We ran r²SCAN+rVV10 on Y2WO6 [P2/c] and found that its conventional cell volume (36 atoms) is 443.5 Å³ and its volume per atom is 12.32 Å³.
When Ga3O2N [Pmma] is calculated with r²SCAN, the conventional cell volume (12 atoms) is 156.0 Å³.
When thallium(I) orthovanadate [I-43m] is calculated with r²SCAN, the conventional cell volume (16 atoms) is 305.1 Å³ and the volume per atom is 19.07 Å³.
We ran LDA on Ba2AuAs (barium gold arsenide) [Fm-3m] and found that its conventional cell volume (16 atoms) is 470.8 Å³ and its volume per atom is 29.43 Å³.
We ran r²SCAN on CsCl-type NbRu and found that its conventional cell volume (Z = 1) is 31.65 Å³.
When GaAl3O6 [R-3] is calculated with GGA-PBEsol, the conventional cell volume (hexagonal axes) is 283.0 Å³ and the number of formula units Z is 3.
When pyrite-type ruthenium diselenide is calculated with vdW-DF2, the conventional cell volume is 241.3 Å³, the number of formula units Z is 4 and the volume per atom is 20.11 Å³.
We ran r²SCAN+rVV10 on TaNbO2Cl4 [C2] and found that its conventional cell volume is 639.4 Å³ and its number of formula units Z is 4.
When the Ti-Nb-Ru-Al compound TiNbRu4Al2 [R-3m] is calculated with GGA-PBEsol, the conventional cell volume (hexagonal axes, 24 atoms) is 336.5 Å³.
We ran r²SCAN on silicon [Pnna] and found that its conventional cell volume is 412.8 Å³ and its number of atoms in the cell is 20.
We ran r²SCAN on ThTlTe2Br [P21/m] and found that its conventional cell volume is 403.9 Å³ and its number of formula units Z is 2.
When cubic potassium fluorogermanate is calculated with r²SCAN, the conventional cell volume is 538.3 Å³ and the number of atoms in the cell is 36.
When Cd8TeS3Se4 [R3m] is calculated with PET-OMat-S (machine-learned potential), the conventional cell volume (hexagonal axes) is 1402 Å³ and the number of formula units Z is 3.
We ran TM on the Pt-Mg compound PtMg3 [Pm-3m] and found that its conventional cell volume (4 atoms) is 69.51 Å³ and its volume per atom is 17.38 Å³.
We ran PET-OMat-S (machine-learned potential) on lead cobalt tungstate [Fm-3m] and found that its conventional cell volume is 528.3 Å³ and its number of formula units Z is 4.
When BeCd2SeTe2 [I-4m2] is calculated with PET-OMat-S (machine-learned potential), the conventional cell volume is 351.8 Å³ and the number of atoms in the cell is 12.
We ran r²SCAN on Cu8O7 (copper oxide) [I-4m2] and found that its conventional cell volume is 334.8 Å³ and its number of atoms in the cell is 30.
When Sillén-type BaBiO2Br [Cmcm] is calculated with r²SCANh, the conventional cell volume (Z = 4) is 464.4 Å³.
We ran r²SCAN+rVV10 on Ge2BiIn3Te8 [Pm] and found that its conventional cell volume (14 atoms) is 429.5 Å³.
We ran r²SCAN on RbMgIrCl6 (rubidium magnesium iridium chloride) [P312] and found that its conventional cell volume (Z = 1) is 254.3 Å³.
We ran r²SCAN on Sr2PdCuAs2 (strontium palladium copper arsenide) [Amm2] and found that its conventional cell volume is 277.7 Å³ and its number of formula units Z is 2.
When beta-barium orthotitanate is calculated with r²SCAN, the conventional cell volume is 497.6 Å³ and the number of formula units Z is 4.
When In2ZrH6 (indium zirconium hydride) [P-3m1] is calculated with rVV10 (remark: doubtful: it relaxed to a cell whose proportions differ from the given one's by over 8%), the conventional cell volume is 104.1 Å³ and the number of atoms in the cell is 9.
We ran GGA-PBEsol on Hg3SeTe2 [P3m1] and found that its conventional cell volume (12 atoms) is 392.8 Å³.
We ran r²SCAN+rVV10 on Fr4As2O5 [Cm] and found that its conventional cell volume is 569.8 Å³ and its number of formula units Z is 2.
We ran r²SCAN+rVV10 on Sc3InSe4 (scandium indium selenide) [R-3m] and found that its conventional cell volume (hexagonal axes, 24 atoms) is 541.0 Å³.
We ran r²SCAN on the Ta-Nb compound TaNb6 [I4/mmm] and found that its conventional cell volume (Z = 2) is 252.4 Å³.
We ran rev-vdW-DF2 on the Ir-Ga compound IrGa2 [P-62m] and found that its conventional cell volume (Z = 3) is 135.5 Å³.
We ran r²SCAN+rVV10 on Si2Se3 [P-1] and found that its conventional cell volume (Z = 6) is 800.4 Å³.
We ran rev-vdW-DF2 on HfZrTiSe6 (hafnium zirconium titanium selenide) [P312] and found that its conventional cell volume is 214.5 Å³ and its number of atoms in the cell is 9.
We ran GGA-PBEsol on Sn2GeC5 [Pmm2] and found that its conventional cell volume is 117.0 Å³, its number of atoms in the cell is 8 and its volume per atom is 14.63 Å³.
When Ge6SnSi3C6 [Pm] is calculated with GGA-PBEsol, the conventional cell volume is 225.6 Å³ and the number of formula units Z is 1.